Computed values

According to DFT (r2SCAN), Ta2PtAl (P4mm) has a unscreened plasma energy of free electrons of 4.02 eV, a least unscreened plasma energy over polarisations of 3.93 eV, a lowest plasmon of 21.54 eV, a sunlight absorbed by an opaque piece of 41 %, a daylight through a 10 nm film of 17 % and a width of hyperbolic range of 0.00 eV.
According to r2SCAN with HSE06 band edges, a Cu_Mg center in MgCN2 (R-3m, no. 166) has a zero phonon line (electron capture at charge 0) of 2.80 eV, a relaxation energy (electron capture at charge 0) of 0.78 eV, a mean phonon energy (electron capture at charge 0) of 92 meV, a lower bound on the Huang Rhys factor (electron capture at charge 0) of 8.5, a classical barrier to nonradiative capture (electron capture at charge 0) of 1.31 eV and an emission peak if radiative (electron capture at charge 0) of 2.02 eV.
At the r2SCAN and HSE06 level, CuTeF6 (P-1, no. 2) shows a highest polar longitudinal frequency of 580 cm-1.
According to mBEEF, Y2Pt4ZnGa3 (P-4m2, no. 115) (-3.6% uniaxial strain along [110]) has a volume of 17.6 Å³ per atom.
According to PET-MAD-S 1.6 (machine-learned potential), Co4ZrTaSi4 (Cmmm) has a lowest optical phonon at the zone centre (negative if imaginary) of 76.66 cm⁻¹.
At the HSE12s level, InGaAs2 (P3m1) shows a volume of 25.5 Å³ per atom.
At the DFT (r2SCAN) level, Mg6Ni5Rh (Cmmm) shows an elastic constant (C44) of 81.4 GPa and an elastic constant (C55) of 80.9 GPa.
At the r2SCAN+U level, Sr2MnTiO6 (P4/mmm, no. 123) (at 600 K) shows a lattice thermal conductivity (a) of 3.8 W/(m K), a lattice thermal conductivity (b) of 3.8 W/(m K) and a lattice thermal conductivity (c) of 4.7 W/(m K).
According to DFT (LDA), the (3 1 1) L12 MnPt3 surface (3.5 Å film) (remark: doubtful: it includes the strain energy of another functional's geometry) has a surface energy of 2.77 J/m².
At the rVV10 level, SnVS3Se (Pm, no. 6) shows a magnetic moment of 0.12 μB per atom.
According to DFT (r2SCAN), NbMoIr2 (P4/mmm, no. 123) has a field gradient's asymmetry (Mo) of 0.00.
According to PBEsol + spin-orbit coupling, HfTi2O (Cmmm, no. 65) has a plasma energy (a) of 4.1 eV, a plasma energy (b) of 3.5 eV and a plasma energy (c) of 3.1 eV.
According to hybrid DFT (HSE06), Ta4W (R-3m, no. 166) (-3% uniaxial strain along [11-20]) has a density of states within about 0.2 eV of the Fermi level of 0.834 states/eV per atom and a uniaxial stress, positive in tension of -6.495 GPa.
At the r2SCAN+rVV10 level, a dilute W solute in HfTe5 (Cmcm) (remark: it replaces Hf) shows a heat of solution at saturation of 1.24 eV, a change of volume of -6.1 Å³ per solute atom and a solute moment of 0.7 μB.
At the PET-MAD-S 1.6 (machine-learned potential) level, Al5Sb3Se3 (Pmm2, no. 25) shows a lowest optical phonon at the zone centre (negative if imaginary) of 42.08 cm⁻¹, a mean lattice thermal conductivity at 300 K of 9.498 W/(m K) and a mean lattice thermal conductivity at 300 K with a single isotope of each element of 9.841 W/(m K).
At the r2SCAN + spin-orbit coupling level, BaCuSi2P3 (P21/m, no. 11) (remark: The undoped crystal's own electrons and holes change the coefficient by 10 μV/K or more up to 10¹⁸ per cm³ at 900 K, and the second set's often at heavier doping and lower temperature too. Those values hang on the gap, and on giving electrons and holes the same relaxation time. r2SCAN usually makes a gap too narrow. HSE06 gives these bands a gap of 1.13 eV) shows a undoped Seebeck coefficient with scattering by density of states (600 K) of -373 μV/K and a undoped Seebeck coefficient with scattering by density of states (900 K) of -297 μV/K.
At the DFT (r2SCAN) level, Yb2MgOsO6 (R-3) shows an electrons per atom (filled shells, O 2p) of 5.0 and a band centre from the valence band top (filled shells, O 2p) of -4.58 eV.
At the r2SCAN with HSE06 band edges level, a F_S center in wurtzite-stannite Cu2HgGeS4 (site 4b at 0.23 0.84 0.14, in the growth that favours it most) shows a formation energy with Fermi level at valence band top (charge +1) of 0.37 eV, a formation energy with Fermi level at valence band top (charge -1) of 2.40 eV and a formation energy with Fermi level at valence band top (charge -2) of 4.01 eV.
According to r2SCAN+U, cebaite-(Ce) (Ba3Ce2(CO3)5F2) has a shear modulus of 34.1 GPa, a Young's modulus of 88.8 GPa, a Poisson ratio of 0.30, a density of 4.77 g/cm³, a hydrostatic bulk modulus of 72.7 GPa and a universal anisotropy index of 0.75. Experiment gives Ba3Ce2(CO3)5F2 (C2/m) a density of 4.81 g/cm³ (cebaite-(Ce), monoclinic, calculated from X-ray cell).
According to r2SCAN+rVV10, Sr8IrAu2 (C2/m) has a theoretical band gap with spin-orbit coupling of 0.00 eV.
At the hybrid DFT (HSE06) level, Cu3Ti4O12 (Im-3, no. 204) shows a theoretical band gap of 0.00 eV.
According to r2SCAN+rVV10, Cs2GaSb2 (Pnma, no. 62) has a bulk over shear modulus of 1.76, a longitudinal sound speed of 2.52 km/s, a transverse sound speed of 1.43 km/s, a mean sound speed of 1.59 km/s, a Debye temperature of 137 K and a minimum lattice thermal conductivity of 0.25 W/(m K).
According to DFT (r2SCAN), Sc4Co7Ge6 (Im-3m, no. 229) (remark: may be too low, without LO-TO splitting) has a highest phonon frequency of 313 cm-1.
According to HSE06 + spin-orbit coupling, electrons as charge carriers in MgSn(PO4)2 (C2/m, no. 12) has a Seebeck coefficient at 900 K (doping 1e+18 per cm³) of -565 μV/K, a Seebeck coefficient at 900 K (doping 1e+19 per cm³) of -368 μV/K, a Seebeck coefficient at 900 K (doping 1e+20 per cm³) of -183 μV/K and a Seebeck coefficient at 900 K (doping 1e+21 per cm³) of -61 μV/K.
At the DFT (r2SCAN) level, U(BH4)3 (Fm-3c, no. 226) shows an electrons per atom (filled shells, H 1s) of 0.9 and a band centre from the valence band top (filled shells, H 1s) of -6.00 eV.
At the DFT (r2SCAN) level, a film of crystalline Ni3Ir on a-ZrO2 (remark: a learned potential made the glass; this method failed its lab check) shows an effective work function of 4.675 eV.
According to DFT (r2SCAN), Fe6GaGe (P4/mmm, no. 123) has a colour CIELAB (L*) of 85, a colour CIELAB (a*) of -1, a colour CIELAB (b*) of 11 and a colour CIELAB (C*) of 11.
According to r2SCAN, from the Fermi surface, Hf3Pd (Cmcm) has a mean plasma frequency of 2.44 eV.
At the DFT (r2SCAN) level, Ca6Cu2Sn (Immm) shows a mean Bader charge (Ca) of 1.19 e, a mean Bader charge (Cu) of -1.73 e and a mean Bader charge (Sn) of -2.64 e.
At the DFT-PBEsol level, CoPt3Se8 (R-3m, no. 166) (remark: doubtful: it includes the strain energy of another functional's geometry) shows a formation energy of -0.35 eV per atom.
According to DFT (r2SCAN), Y4CoAu3 (P4/mmm, no. 123) has a unscreened plasma energy of free electrons of 4.72 eV, a least unscreened plasma energy over polarisations of 4.06 eV, a lowest plasmon of 12.30 eV, a plasmonic quality −ε1/ε2 at 633 nm of 0.25, a sunlight absorbed by an opaque piece of 42 % and a daylight through a 10 nm film of 47 %.
At the DFT (r2SCAN) level, V9S16 (C2/m, no. 12) shows a bulk modulus of 27 GPa.